DFT results

Q: What does DFT (LDA) give for SnSi$_{2}$GeO$_{8}$ (P-4m2)?
A: The unit cell volume is 237.8 Å³, the number of formula units Z is 1 and the volume per atom is 19.82 Å³.

Q: What does DFT-r2SCAN give for Ga2Al3P2N3 (R3m)?
A: The volume of the conventional unit cell (hexagonal axes) is 429.6 Å³, the number of formula units Z is 3 and the volume per atom is 14.32 Å³.

Task: estimate the PET-OMAD-S+D3(BJ) (machine-learned potential) result for GaN (P63/mmc).
Answer: volume of the unit cell 37.80 Å³ and number of atoms in the cell 4

Task: estimate the DFT-r2SCAN result for LuBN$_{2}$ (P2$_{1}$).
Answer: conventional cell volume (8 atoms) 89.52 Å³

Task: estimate the DFT-r2SCAN result for TaV5O12 (C2/m).
Answer: unit cell volume (Z = 2) 366.9 Å³

Task: estimate the DFT-r2SCAN result for TlCu$_{2}$TaS$_{4}$ (Ama2).
Answer: volume of the unit cell (Z = 4) 753.3 Å³ and volume per atom 23.54 Å³

Q: What does DFT-PBE give for Mg$_{3}$Ru$_{2}$ (P4$_{1}$32)?
A: The volume of the conventional unit cell (20 atoms) is 335.8 Å³.

Q: What does DFT-r2SCAN give for LiPd$_{2}$H$_{2}$ (P-3m1)?
A: The unit cell volume (5 atoms) is 49.05 Å³.

Q: What does DFT-PBEsol give for VCrGe2O8 (Imm2)?
A: The unit cell volume (24 atoms) is 227.7 Å³.

Q: What does DFT-r2SCAN give for L10 CoPt?
A: The conventional cell volume is 26.70 Å³, the number of formula units Z is 1 and the volume per atom is 13.35 Å³.

Task: estimate the revTPSS result for Ca$_{2}$PdPtN$_{2}$ (Pmmm).
Answer: cell volume V 100.0 Å³ and number of formula units Z 1

Q: What does r²SCAN+rVV10 give for Nb$_{4}$Sn$_{2}$C$_{3}$ (P-3m1)?
A: The conventional cell volume is 130.7 Å³ and the number of atoms in the cell is 9.

Task: estimate the DFT-r2SCAN result for ThCuGa (P63mc).
Answer: volume of the unit cell 125.6 Å³, number of formula units Z 2 and volume per atom 20.94 Å³

Q: What does r²SCAN+rVV10 give for NiBBi (P4/nmm)?
A: The unit cell volume is 95.16 Å³ and the number of formula units Z is 2.

Task: estimate the DFT-r2SCAN result for Ca$_{5}$Ni$_{3}$ (I4/mcm).
Answer: cell volume (32 atoms) 788.5 Å³ and volume per atom 24.64 Å³

Task: estimate the r²SCAN+rVV10 result for NbSn2S2Se4 (P3m1).
Answer: unit-cell volume (9 atoms) 214.0 Å³

Q: What does DFT-r2SCAN give for Zn$_{2}$SSe (P3m1)?
A: The cell volume is 84.54 Å³ and the number of atoms in the cell is 4.

Q: What does DFT-HSE06 give for Pb3Sn3SeS5 (Cm)?
A: The unit cell volume is 659.1 Å³ and the number of atoms in the cell is 24.

Q: What does DFT-r2SCAN give for Ni$_{2}$BeZn (P4/mmm)?
A: The unit-cell volume is 40.48 Å³, the number of formula units Z is 1 and the volume per atom is 10.12 Å³.

Task: estimate the PET-OMAD-S (machine-learned potential) result for CdHgMg4S4Se2 (Pm).
Answer: unit-cell volume 293.5 Å³ and number of atoms in the cell 12

Q: What does DFT-r2SCAN give for NiMn (P4/mmm)?
A: The volume of the conventional unit cell is 23.92 Å³ and the number of formula units Z is 1.

Task: estimate the r²SCAN+rVV10 result for Pd$_{4}$NiIn$_{5}$ (P4/mmm).
Answer: volume of the unit cell 167.5 Å³ and number of atoms in the cell 10

Task: estimate the DFT-r2SCAN result for Ba$_{3}$Ta$_{4}$O$_{12}$ (I4/mmm).
Answer: volume of the conventional unit cell (Z = 2) 528.6 Å³ and volume per atom 13.91 Å³

Q: What does PET-OMat-S (machine-learned potential) give for InGa$_{2}$P$_{2}$As (I-4m2)?
A: The unit cell volume (Z = 2) is 283.7 Å³ and the volume per atom is 23.64 Å³.

Q: What does DFT-r2SCAN give for BaReO$_{3}$Cl$_{3}$ (P1)?
A: The unit-cell volume is 184.2 Å³ and the number of formula units Z is 1.

Q: What does SevenNet-0 (machine-learned potential) give for BaSnO2S (P4/mmm)?
A: The unit cell volume (Z = 1) is 91.98 Å³.

Task: estimate the DFT-r2SCAN result for Ti$_{2}$GeH (P6$_{3}$/mmc).
Answer: unit cell volume 101.0 Å³ and number of formula units Z 2

Task: estimate the MACE-MPA-0 (machine-learned potential) result for YAgS$_{2}$ (P2/m).
Answer: unit cell volume (Z = 2) 191.4 Å³ and volume per atom 23.92 Å³

Q: What does revPBE+D3 give for delafossite LaCuO2 (R-3m)?
A: The unit-cell volume (hexagonal axes, Z = 3) is 216.1 Å³.

Task: estimate the DFT-r2SCAN result for Ca2CrRuO6 (P21/m).
Answer: unit cell volume (Z = 2) 220.0 Å³

Q: What does r²SCAN+SOC give for VTi$_{3}$C$_{2}$Si$_{2}$ (Pmm2)?
A: The volume of the conventional unit cell (8 atoms) is 105.8 Å³.

Q: What does DFT-PBEsol give for Cd$_{4}$HgS$_{4}$Te (I-4m2)?
A: The unit cell volume is 530.9 Å³ and the number of formula units Z is 2.